First-principles data

Crystal  Symmetry  Method  Remark  Energy of formation [eV per atom]
hexagonal Rh₃Nb  P6₃/mmc  DFT (r2SCAN)  -  -0.57
NF3  R3m  r2SCAN+rVV10  -  -0.56
orthorhombic IrRb₃O₂  Pnnm  r2SCAN+rVV10  -  -1.00
hexagonal Ta₆HfP₄  P6̄m2  DFT-PBEsol  -  -0.79
orthorhombic Ir₃Y₄Ge  Pmm2  DFT (r2SCAN)  -  -0.88
tetragonal VCrMg₆O₈  P4/mmm  DFT (r2SCAN)  -  -2.69
tetragonal In₂IrNi  P4/mmm  DFT (r2SCAN)  -  -0.12
rhombohedral nickel(II) stannate  R3̄  r2SCANh  -  -1.65
monoclinic CuNiY₂  P2₁/m  DFT (r2SCAN)  -  -0.31
Zr5TiN6  Cmcm  DFT (r2SCAN)  -  -1.91
orthorhombic SnMgCaS₄  Pmc2₁  r2SCAN+rVV10  -  -1.40
B3AsSb2  Cm  AM05  doubtful: it includes the strain energy of another functional's geometry  0.61